DFT results

- AgAl7 (space group P2/m): EAM (force field) (remark: without LO-TO splitting) highest phonon wavenumber at q = 0 (without LO–TO splitting) 298 cm⁻¹
- L12 Mn3Ge (space group Pm-3m, cubic), +1% isotropic strain within the (001) plane: PBEsol (remark: without LO-TO splitting) highest phonon wavenumber at q = 0 (without LO–TO splitting) 306 cm⁻¹
- orthorhombic Al5O6(BO3) (space group Cmc2_1, orthorhombic): r2SCAN (remark: without LO-TO splitting) highest phonon wavenumber at q = 0 (without LO–TO splitting) 1410 cm⁻¹
- monoclinic PbSiC (space group Cm, monoclinic): PBEsol (remark: without LO-TO splitting) highest phonon wavenumber at q = 0 (without LO–TO splitting) 1654 cm⁻¹
- cubic Mn2FeGe (space group F-43m, cubic): PBEsol (remark: doubtful; without LO-TO splitting) highest phonon wavenumber at q = 0 (without LO–TO splitting) 298 cm⁻¹
- rhombohedral Li2NbSbO6 (space group R-3, rhombohedral): SevenNet-0 (machine-learned potential) (remark: without LO-TO splitting) highest phonon wavenumber at q = 0 (without LO–TO splitting) 780 cm⁻¹
- trigonal CdMgSSe (space group P3m1, trigonal): r2SCAN+D3(BJ) (remark: without LO-TO splitting) highest phonon wavenumber at q = 0 (without LO–TO splitting) 386 cm⁻¹
- trigonal Na2ThAs2 (space group P-3m1, trigonal): HSE06 (remark: without LO-TO splitting) highest phonon wavenumber at q = 0 (without LO–TO splitting) 198 cm⁻¹
- AgCu2AsTe4 (space group I-42m), +0.8% biaxial strain in the (001) plane: r2SCAN (remark: without LO-TO splitting) highest phonon wavenumber at q = 0 (without LO–TO splitting) 195 cm⁻¹
- tetragonal Tl2MnCl5Br (space group I4mm, tetragonal), at the lattice parameters of Cs2MnCl5Br: MACE-MPA-0 (machine-learned potential) (remark: without LO-TO splitting) highest phonon wavenumber at q = 0 (without LO–TO splitting) 309 cm⁻¹
- Cu3P (space group Pm-3m): PBEsol (remark: without LO-TO splitting) highest phonon wavenumber at q = 0 (without LO–TO splitting) 456 cm⁻¹
- MoTe4Br (space group P-1): r2SCAN+rVV10 (remark: without LO-TO splitting) highest phonon wavenumber at q = 0 (without LO–TO splitting) 280 cm⁻¹